Q: What does rev-vdW-DF2 give for In5BiTe9 (Cm) (remark: doubtful: this method may have relaxed the cell to another structure than the given one)?
A: The cell volume (Z = 2) is 947.6 Å³.

Q: What does r2SCAN+rVV10 give for LiGe3SbTe5 (R3m)?
A: The cell volume (hexagonal axes, Z = 3) is 820.5 Å³.

Task: estimate the DFT (r2SCAN) result for Na2AcCmTe4 (I-4m2).
Answer: cell volume 561.3 Å³, number of atoms in the cell 16 and volume per atom 35.08 Å³

Q: What does DFT-PBEsol give for layered perovskite LiLaNb2O7 (I-4m2)?
A: The cell volume is 292.6 Å³ and the number of atoms in the cell is 22.

Task: estimate the DFT (r2SCAN) result for Sr2LuFeO6 (Fm-3m) (remark: not the ground state).
Answer: cell volume 507.4 Å³, number of formula units Z 4 and volume per atom 12.69 Å³

Q: What does DFT-PBEsol give for Au4In2Sn3BiSb2 (I-42m)?
A: The cell volume (24 atoms) is 603.8 Å³.

Task: estimate the r2SCAN+rVV10 result for Al3PAs2 (P3m1).
Answer: cell volume (Z = 1) 131.6 Å³ and volume per atom 21.94 Å³

Q: What does DFT-PBEsol give for LuVPO (Pmma)?
A: The cell volume is 129.7 Å³ and the number of atoms in the cell is 8.

Q: What does DFT (LDA) give for Pd2AuHg (Fm-3m)?
A: The cell volume (16 atoms) is 256.2 Å³.

Q: What does PET-MAD-S 1.6 (machine-learned potential) give for AuGa (Pnma)?
A: The cell volume (8 atoms) is 142.4 Å³.

Task: estimate the HISS result for Al5P3AsSb (R3m).
Answer: cell volume (hexagonal axes) 670.8 Å³, number of atoms in the cell 30 and volume per atom 22.36 Å³

Task: estimate the DFT (r2SCAN) result for Pb8Si7C (R3m).
Answer: cell volume (hexagonal axes) 1365 Å³ and number of atoms in the cell 48

Task: estimate the hybrid DFT (HSE06) result for cubic elpasolite Cs2KInCl6.
Answer: cell volume 1354 Å³ and number of formula units Z 4

Task: estimate the DFT (r2SCAN) result for Ti4Ni3Pt2 (C2/m).
Answer: cell volume 249.7 Å³, number of atoms in the cell 18 and volume per atom 13.87 Å³

Q: What does DFT-PBE give for HfNiSi2 (Pmn21)?
A: The cell volume (8 atoms) is 113.8 Å³.

Q: What does DFT (r2SCAN) give for Ni5GaAs2 (Immm)?
A: The cell volume is 201.8 Å³, the number of atoms in the cell is 16 and the volume per atom is 12.61 Å³.

Task: estimate the DFT (r2SCAN) result for Hf3Ti2Co2Pd13 (P4/mmm).
Answer: cell volume (Z = 1) 300.2 Å³ and volume per atom 15.01 Å³

Task: estimate the DFT (r2SCAN) result for NdNiGe2 (Cmcm).
Answer: cell volume 296.6 Å³ and number of atoms in the cell 16

Task: estimate the r2SCAN0 result for YHfF7 (P21).
Answer: cell volume (Z = 2) 273.8 Å³

Task: estimate the DFT (r2SCAN) result for RaSr2Y6O12 (P-6).
Answer: cell volume 318.6 Å³, number of formula units Z 1 and volume per atom 15.17 Å³

Q: What does DFT-PBEsol give for rock-salt calcium telluride (Fm-3m)?
A: The cell volume is 249.7 Å³ and the number of formula units Z is 4.

Q: What does DFT (r2SCAN) give for Pt4Cu3Sb (R-3m)?
A: The cell volume (hexagonal axes) is 355.2 Å³ and the number of atoms in the cell is 24.

Task: estimate the DFT-PBE result for ScGaAlN3 (I4mm).
Answer: cell volume (12 atoms) 120.7 Å³ and volume per atom 10.06 Å³

Q: What does DFT (r2SCAN) give for HfTa2AlC2 (P63/mmc)?
A: The cell volume is 164.4 Å³, the number of formula units Z is 2 and the volume per atom is 13.70 Å³.

Task: estimate the PET-OMAD-S (machine-learned potential) result for MgZn2S3 (P3m1).
Answer: cell volume 121.7 Å³ and number of formula units Z 1

Task: estimate the rVV10 result for KTaO3 (Pm-3m).
Answer: cell volume (5 atoms) 65.75 Å³

Q: What does hybrid DFT (HSE06) give for In2Ga2PSb3 (R3m)?
A: The cell volume (hexagonal axes) is 708.9 Å³ and the number of formula units Z is 3.

Q: What does DFT (r2SCAN) give for Nb3W(PO4)6 (R3)?
A: The cell volume (hexagonal axes) is 1468 Å³, the number of atoms in the cell is 102 and the volume per atom is 14.39 Å³.

Q: What does WC give for Sr2AgO2Br (R-3m)?
A: The cell volume (hexagonal axes, Z = 3) is 411.1 Å³ and the volume per atom is 22.84 Å³.

Q: What does r2SCAN+D4 give for CdXe2Br2 (R-3m)?
A: The cell volume (hexagonal axes, 15 atoms) is 596.7 Å³.

Task: estimate the SOGGA11 result for CrPt4Zn (P4/mmm) (remark: not the ground state).
Answer: cell volume (Z = 1) 86.81 Å³

Task: estimate the MACE-MPA-0 (machine-learned potential) result for ZnS (zinc sulfide) (P63mc).
Answer: cell volume 566.1 Å³ and number of formula units Z 14